Calculations on a (11-21) slab of ScRh$_{3}$Si$_{2}$ (#191) with DFT (r2SCAN) (remark: perhaps lowered by a distortion) yield a surface energy σ of 1.66 J/m².